{"formula": "Ra2TeF2", "sg": "I4/mmm", "xc": "DFT-PBEsol", "unit cell volume [Å³]": 280.4, "number of formula units Z": 2}
{"formula": "rhombohedral Ni3RuCaO8", "sg": "R-3m", "xc": "DFT (r2SCAN)", "conventional cell volume (hexagonal axes, Z = 3) [Å³]": 474.3}
{"formula": "monoclinic Cr5O8", "sg": "C2/m", "xc": "DFT (r2SCAN)", "volume of the unit cell (26 atoms) [Å³]": 253.0, "volume per atom [Å³]": 9.730}
{"formula": "orthorhombic PtIr2W2B5", "sg": "Imm2", "xc": "DFT (r2SCAN)", "cell volume [Å³]": 215.4, "number of atoms in the cell": 20}